crystal; space group; case; theory; remark; result; measured
BiAg2LaO2Se2; P4mm, #99; -; r2SCAN; -; "energy above hull 11 meV/atom; cohesive energy 4.29 eV/atom; density 7.98 g/cm³; formation energy with spin-orbit coupling -1.400 eV/atom"; -
Ti3ZrSb2P2; P3m1, #156; -; PBEsol + SOC; -; "resistivity rise at 300 K 0.40 % per K; resistivity at 77 K 3.7 μΩ cm; resistivity of 8nm wire along best of three axes at 300 K 69 μΩ cm; current weighted mean free path at 300 K 12 nm; Drude lifetime at 300 K 32 fs; electronic thermal conductivity by Wiedemann Franz at 300 K 20 W/(m K)"; -
Ti2Si3; Fmmm, #69; -; r2SCAN; -; "states at the Fermi level per eV per atom of its element (Ti 3d) 0.43; states at the Fermi level per eV per atom of its element (Si 3p) 0.040"; -
AlGa2InSb4; I-42m, #121; V(Sb)⁰, cell size N_atoms = 32; PBEsol; -; theoretical gap between filled and empty levels 0.000 eV; -
CoLaC2; Amm2, #38; -; optB88-vdW; -; volume 13.7 Å³/atom; -
BaLiBO3; P21/c, #14; -; r2SCAN; -; "electronic permittivity 3.04; ionic permittivity 7.69; refractive index 1.74; birefringence 0.085; reflectance below the gap 0.073; electronic polarisability 7.30 Å³ per formula unit"; -
Au2SbS2; C2/m, #12; -; r2SCAN + SOC; The undoped crystal's own electrons and holes change the coefficient by 10 μV/K or more up to 10¹⁸ per cm³ at 600 K and up to 10¹⁹ at 900 K, and the second set's often at heavier doping and lower temperature too. Those values, of which some even have their sign reversed, hang on the gap, and on giving electrons and holes the same relaxation time. r2SCAN usually makes a gap too narrow. HSE06 gives these bands a gap of 1.18 eV; "undoped conductivity over relaxation time (600 K) 0.0097 ×10¹⁸ per Ω m s; undoped conductivity over relaxation time (900 K) 0.19 ×10¹⁸ per Ω m s"; -
Cd3SnP2S2; Pmc21; -; r2SCAN+rVV10; -; "density 4.81 g/cm³; energy above competing phases 9 meV/atom; cohesive energy 3.05 eV/atom"; -
InNaS2; R-3m, #166; -; strained cells' stresses (r2SCAN+rVV10); -; longitudinal modulus, as AMSET was given it 105 GPa; -
tetragonal MgF2(110) on an orthorhombic Ba2ZnBi2(110) substrate; -; -; r2SCAN+rVV10 with HSE06 band edges; -; "valence offset (film less substrate) -8.36 eV; conduction offset (film less substrate) 1.24 eV"; -
dhcp cobalt; P63/mmc, #194; -; LDA; -; net magnetic moment 1.56 μB/atom; Co (phase not stated): saturation moment per atom 1.72 μB (saturation moment)
Mg2Y3; R-3c, #167; -; r2SCAN; -; "plasma frequency 2.86 eV; rms Fermi velocity 3.10 ×10⁵ m/s; resistivity times mean free path 20.4 ×10⁻¹⁶ Ω m²; lowest plasma frequency 2.34 eV; highest plasma frequency 3.69 eV; resistivity times mean free path along best axis 13.6 ×10⁻¹⁶ Ω m²"; -
Sr7GeN6; Pbcn; Sr vacancy, site 8d at 0.04 0.24 0.52, in equilibrium with the phases into which the crystal would decompose; r2SCAN with HSE06 band edges; -; "formation energy with Fermi level at valence band top (charge +1) 1.54 eV; formation energy with Fermi level at valence band top (charge -1) 4.16 eV; formation energy with Fermi level at valence band top (charge -2) 5.17 eV"; -
Ni2TeSe3S3; P-31m, #162; (2+2) SL; r2SCAN; doubtful: it includes the strain energy of another functional's geometry; formation energy -0.08 eV/atom; -
F-43m BeTe(100) on F-43m GaSb(110); -; -; r2SCAN+rVV10 with HSE06 band edges; -; "valence offset (film less substrate) -1.10 eV; conduction offset (film less substrate) 0.67 eV"; -
PtTa5; C2/m, #12; -; EAM (force field); -; bulk modulus 190 GPa; -